{"compound": "Cs1 Er1 Te3 Zn1", "space_group": "Cmcm", "measured": "density 5.916 g/cm³ (orthorhombic, 153 K, calculated from X-ray cell)", "method": "r2SCAN+rVV10", "remark": "4f levels left out", "energy above hull (E_hull) [meV atom⁻¹]": 0.0, "ρ_calc [g/cc]": 5.91, "formation energy with SOC [eV per atom]": -1.285}
{"compound": "Fe3(PO4)2·8H2O", "space_group": "C2/m", "measured": "density 2.68 g/cm³", "method": "r2SCAN+U+rVV10", "energy above hull (E_hull) [meV atom⁻¹]": 0.0, "ρ_calc [g/cc]": 2.79}
{"compound": "C6H12N2S4", "space_group": "C2/m", "method": "r2SCAN+rVV10", "energy above hull (E_hull) [meV atom⁻¹]": 213, "crystal binding energy relative to isolated atoms [eV per atom]": 4.03, "ρ_calc [g/cc]": 1.54}
{"compound": "C9H13ClN2O5", "space_group": "P-1", "method": "r2SCAN+rVV10", "energy above hull (E_hull) [meV atom⁻¹]": 461, "crystal binding energy relative to isolated atoms [eV per atom]": 4.38, "ρ_calc [g/cc]": 1.62}
{"compound": "B12 Cl1 H12 Tl3", "space_group": "R-3m", "method": "r2SCAN", "energy above hull (E_hull) [meV atom⁻¹]": 2, "crystal binding energy relative to isolated atoms [eV per atom]": 4.23, "ρ_calc [g/cc]": 4.12, "formation energy with SOC [eV per atom]": -0.284}
{"compound": "Ag1 F8 Li2 Tc1", "space_group": "Cmmm", "method": "r2SCAN", "energy above hull (E_hull) [meV atom⁻¹]": 36, "crystal binding energy relative to isolated atoms [eV per atom]": 4.04, "ρ_calc [g/cc]": 4.25}
{"compound": "C9H16ClCuNO8", "space_group": "P-1", "method": "r2SCAN+rVV10", "energy above hull (E_hull) [meV atom⁻¹]": 144, "crystal binding energy relative to isolated atoms [eV per atom]": 4.51, "ρ_calc [g/cc]": 1.78}
{"compound": "La1 O4 Rb5", "space_group": "Pmmn", "method": "r2SCAN+rVV10", "energy above hull (E_hull) [meV atom⁻¹]": 28, "crystal binding energy relative to isolated atoms [eV per atom]": 3.78, "ρ_calc [g/cc]": 4.05}
{"compound": "berlinite (AlPO4)", "space_group": "P3121", "measured": "density 2.56 g/cm³ (berlinite)", "method": "r2SCAN", "energy above hull (E_hull) [meV atom⁻¹]": 0.0, "crystal binding energy relative to isolated atoms [eV per atom]": 5.92, "ρ_calc [g/cc]": 2.61}
{"compound": "Au1 Sb1 Sn1 Te3", "space_group": "P21/m", "method": "r2SCAN+rVV10", "energy above hull (E_hull) [meV atom⁻¹]": 84, "crystal binding energy relative to isolated atoms [eV per atom]": 3.02, "ρ_calc [g/cc]": 7.61, "formation energy with SOC [eV per atom]": -0.074}
{"compound": "Ru1 Se1 Te1", "space_group": "Fdd2", "method": "r2SCAN", "energy above hull (E_hull) [meV atom⁻¹]": 72, "crystal binding energy relative to isolated atoms [eV per atom]": 4.09, "ρ_calc [g/cc]": 8.16, "formation energy with SOC [eV per atom]": -0.383}
{"compound": "I6 Na1 Rb2 V1", "space_group": "C2/m", "method": "r2SCAN+U+rVV10", "energy above hull (E_hull) [meV atom⁻¹]": 21, "ρ_calc [g/cc]": 4.23, "formation energy with SOC [eV per atom]": -1.185}
{"compound": "Ca2PaS4", "space_group": "Pbam", "method": "r2SCAN", "energy above hull (E_hull) [meV atom⁻¹]": 40, "crystal binding energy relative to isolated atoms [eV per atom]": 5.38, "ρ_calc [g/cc]": 4.18, "formation energy with SOC [eV per atom]": -2.186}
{"compound": "LiGaMo2O8", "space_group": "P-1", "measured": "LiGaMo2O8 (phase not stated): density 4.13 g/cm³ (single crystal)", "method": "r2SCAN", "energy above hull (E_hull) [meV atom⁻¹]": 0.0, "crystal binding energy relative to isolated atoms [eV per atom]": 5.36, "ρ_calc [g/cc]": 4.21}
{"compound": "Am1 Cs4 F10", "space_group": "C2/m", "method": "r2SCAN", "energy above hull (E_hull) [meV atom⁻¹]": 21, "crystal binding energy relative to isolated atoms [eV per atom]": 3.80, "ρ_calc [g/cc]": 4.70, "formation energy with SOC [eV per atom]": -2.920}
{"compound": "Cu4 Er4 K2 S9", "space_group": "C2/m", "method": "r2SCAN", "remark": "4f levels left out", "energy above hull (E_hull) [meV atom⁻¹]": 0.0, "ρ_calc [g/cc]": 5.43}